1. RuSn2 (I4/mcm): PET-OMat-S (machine-learned potential) cell volume (Z = 4) 241.0 Å³
2. GeSSe (I2$_{1}$2$_{1}$2$_{1}$): r2SCAN unit-cell volume (Z = 4) 314.9 Å³
3. Ta4TiN5 (P-6m2): r²SCAN+SOC unit cell volume (Z = 1) 105.6 Å³
4. AlIn$_{2}$N$_{2}$Sb (P3m1): HSE06 volume of the unit cell 110.9 Å³, number of atoms in the cell 6
5. HfNb$_{2}$S$_{8}$Ta (C2/m): r²SCAN+D3(BJ) unit cell volume (24 atoms) 479.4 Å³
6. SrBi2O4 (Pbam): r²SCAN+rVV10 conventional cell volume (Z = 4) 561.4 Å³
7. Cd$_{2}$Li$_{6}$Se$_{12}$Si$_{3}$Zn (Pmn2$_{1}$): r²SCAN+rVV10 volume of the conventional unit cell (48 atoms) 1113 Å³
8. MgHg2Zn3Se6 (P3m1): optPBE-vdW conventional cell volume (Z = 1) 321.8 Å³
9. ScNi (Pm-3m): PBE0 volume of the conventional unit cell (Z = 1) 31.28 Å³
10. PbPd$_{7}$ (Fm-3m): GFN1-xTB (tight binding) cell volume (Z = 4) 524.6 Å³, volume per atom 16.39 Å³
11. tetragonal BiOI (P4/nmm): HSE06+D3 unit cell volume (6 atoms) 139.3 Å³
12. Au$_{3}$MnNaTe$_{4}$ (P-43m): PBEsol unit cell volume (Z = 1) 263.6 Å³
13. LiLu$_{2}$NbO$_{6}$ (P2$_{1}$/c): r2SCAN volume of the conventional unit cell 231.2 Å³, number of atoms in the cell 20, volume per atom 11.56 Å³
14. D022 TaPt3 (I4/mmm): r2SCAN unit cell volume (8 atoms) 124.7 Å³
15. PdAs2 (Pa-3): r²SCAN+rVV10 unit-cell volume 216.7 Å³, number of atoms in the cell 12
16. AgC$_{4}$Hf$_{8}$S$_{8}$ (P-3m1): r2SCAN unit cell volume (Z = 1) 388.3 Å³, volume per atom 18.49 Å³